Computed values

* triclinic Ba7SnW8N24 (P1): HSE06 hybrid DFT volume of the unit cell (Z = 1) 674.4 Å³
* tetragonal CaHgZnSi2 (I-4m2): MACE-MPA-0 (machine-learned potential) volume of the unit cell (Z = 2) 202.6 Å³
* tetragonal WMo4Ge3 (I4/mcm): DFT (PBEsol) volume of the unit cell (Z = 4) 476.6 Å³
* trigonal Ge3Sn (P3m1): PW91 volume of the unit cell 214.7 Å³, number of formula units Z 2
* cubic Pt7Ag (Fm-3m): WC volume of the unit cell 487.9 Å³, number of formula units Z 4
* orthorhombic Ba3In2O3Se3 (Imm2): PBE+D3 volume of the unit cell (Z = 2) 565.5 Å³
* monoclinic Pb6S2Te3Se (Cm): PET-OMat-S (machine-learned potential) volume of the unit cell 760.0 Å³, number of atoms in the cell 24
* tetragonal GeO2 (I4/m): r2SCAN+U volume of the unit cell (24 atoms) 272.4 Å³
* FeSi-type TcSi: DFT-LDA volume of the unit cell (8 atoms) 104.1 Å³
* LaRuSn (P4/nmm): r2SCAN+rVV10 volume of the unit cell 149.5 Å³, number of atoms in the cell 6
* ZrW4B5 (Cmcm): r2SCAN meta-GGA volume of the unit cell (40 atoms) 432.8 Å³
* Ni3P (I-4): PET-OMATPES (a learned potential that was trained on r2SCAN), at its own relaxed structure and not DFT's volume of the unit cell 339.8 Å³, number of formula units Z 8
* tetragonal Fe4Co3 (I4/mmm): r2SCAN meta-GGA volume of the unit cell 160.6 Å³, number of atoms in the cell 14
* trigonal Ca3SrNb2O9 (P-3m1): CHGNet 0.3.0 (machine-learned potential) volume of the unit cell (Z = 1) 233.5 Å³
* tetragonal SrCu2O2 (I41/amd): r2SCAN meta-GGA volume of the unit cell (20 atoms) 293.2 Å³, volume per atom 14.66 Å³
* orthorhombic ordered Ga0.25Al0.75 (Cmmm): HSE06 hybrid DFT volume of the unit cell (8 atoms) 132.7 Å³
* orthorhombic SnGe3O8 (C222): DFT (PBEsol) volume of the unit cell 271.3 Å³, number of formula units Z 2, volume per atom 11.30 Å³
* Hf3MoC4 (I4/mmm): HSE06 hybrid DFT volume of the unit cell (16 atoms) 188.3 Å³, volume per atom 11.77 Å³
* cubic Ag3Hg (Pm-3m): DFT (PBEsol) volume of the unit cell 70.41 Å³, number of formula units Z 1
* rhombohedral NiAl (R-3m): optB88-vdW volume of the unit cell (hexagonal axes, Z = 3) 75.39 Å³
* Ti6O (Cmmm): DFT (PBEsol) volume of the unit cell (14 atoms) 203.1 Å³
* tetragonal Fe2CoNi4 (I4/mmm): r2SCAN meta-GGA volume of the unit cell (Z = 2) 153.0 Å³
* In2AlP3 (P3m1): GFN1-xTB (tight binding) volume of the unit cell 147.6 Å³, number of formula units Z 1
* orthorhombic PtPb4 (Ccce): EAM (force field) (remark: doubtful: it relaxed to a cell whose proportions differ from the given one's by over 8%) volume of the unit cell (Z = 4) 584.2 Å³, volume per atom 29.21 Å³
* Y2Mg3Al2 (Cmmm): r2SCAN meta-GGA volume of the unit cell (Z = 2) 334.0 Å³
* tetragonal Ba8Bi5Br (I-4): r2SCAN+rVV10 volume of the unit cell (28 atoms) 1177 Å³
* monoclinic W2MoGeSi5 (Cm): r2SCAN meta-GGA volume of the unit cell 246.1 Å³, number of formula units Z 2, volume per atom 13.67 Å³
* ZrO2 (Pca21): DFT (PBEsol) volume of the unit cell 134.7 Å³, number of formula units Z 4
* orthorhombic In3GaAl2P6 (Pmm2): PET-OMAD-S (machine-learned potential) volume of the unit cell (Z = 1) 272.8 Å³
* β-GaN: r2SCAN+D4 volume of the unit cell 90.59 Å³, number of formula units Z 4
* rhombohedral Ba3Y4O9 (R32): r2SCAN+rVV10 volume of the unit cell (hexagonal axes, Z = 3) 810.2 Å³, volume per atom 16.88 Å³
* tetragonal Sr3Ti2O6 (I4/mmm): r2SCAN meta-GGA volume of the unit cell 306.6 Å³, number of atoms in the cell 22, volume per atom 13.94 Å³